Computed values

1. monoclinic CeAsO3 (P21/c, monoclinic): r2SCAN+U mean Bader charge (Ce) 2.22 e, mean Bader charge (As) 1.69 e, mean Bader charge (O) -1.30 e
2. tetragonal TiPd9Sn2 (P4/mmm, tetragonal): DFT (r2SCAN) mean Bader charge (Ti) 1.60 e, mean Bader charge (Pd) -0.37 e, mean Bader charge (Sn) 0.86 e
3. monoclinic BiSb9 (Cm, monoclinic): r2SCAN+rVV10 mean Bader charge (Bi) 0.19 e, mean Bader charge (Sb) -0.02 e
4. tetragonal La2Rh3IrGa4 (P-4m2, tetragonal): DFT (r2SCAN) mean Bader charge (La) 1.63 e, mean Bader charge (Rh) -1.02 e, mean Bader charge (Ir) -1.19 e, mean Bader charge (Ga) 0.25 e
5. cubic ZrPdZnAl (F-43m, cubic): DFT (r2SCAN) mean Bader charge (Zr) 1.51 e, mean Bader charge (Pd) -1.74 e, mean Bader charge (Zn) -0.69 e, mean Bader charge (Al) 0.92 e
6. tetragonal TiBi (P4/nmm, tetragonal): r2SCAN+rVV10 mean Bader charge (Ti) 0.79 e, mean Bader charge (Bi) -0.79 e
7. triclinic CsSrCo2Br8 (P-1, triclinic): r2SCAN+U+rVV10 mean Bader charge (Cs) 0.87 e, mean Bader charge (Sr) 1.61 e, mean Bader charge (Co) 1.10 e, mean Bader charge (Br) -0.58 e
8. tetragonal AgCu2SiS4 (I-42m, tetragonal): DFT (r2SCAN) mean Bader charge (Ag) 0.48 e, mean Bader charge (Cu) 0.62 e, mean Bader charge (Si) 2.64 e, mean Bader charge (S) -1.09 e
9. PbICl (Pnma): r2SCAN+rVV10 mean Bader charge (Pb) 1.23 e, mean Bader charge (I) -0.54 e, mean Bader charge (Cl) -0.69 e
10. tetragonal Li5HgCd4 (P4/mmm, tetragonal): DFT (r2SCAN) mean Bader charge (Li) 0.85 e, mean Bader charge (Hg) -1.00 e, mean Bader charge (Cd) -0.81 e
11. rhombohedral Ag4ZnAl2 (R-3m, rhombohedral): DFT (r2SCAN) mean Bader charge (Ag) -0.70 e, mean Bader charge (Zn) 0.27 e, mean Bader charge (Al) 1.27 e
12. rhombohedral Mn3VCl8 (R-3m, rhombohedral): r2SCAN+U+rVV10 mean Bader charge (Mn) 1.45 e, mean Bader charge (V) 1.45 e, mean Bader charge (Cl) -0.72 e
13. monoclinic Li3Ce2AgS6 (C2/m, monoclinic): DFT (r2SCAN) mean Bader charge (Li) 0.91 e, mean Bader charge (Ag) 0.47 e, mean Bader charge (Ce) 1.94 e, mean Bader charge (S) -1.18 e
14. orthorhombic ZrRhZn (Cmcm, orthorhombic): DFT (r2SCAN) mean Bader charge (Zr) 1.62 e, mean Bader charge (Rh) -1.56 e, mean Bader charge (Zn) -0.06 e
15. FeIrZn (Cmcm): DFT (r2SCAN) mean Bader charge (Fe) 0.64 e, mean Bader charge (Ir) -0.98 e, mean Bader charge (Zn) 0.35 e
16. orthorhombic Y6MgFe2 (Immm, orthorhombic): DFT (r2SCAN) mean Bader charge (Y) 0.93 e, mean Bader charge (Mg) -1.46 e, mean Bader charge (Fe) -2.05 e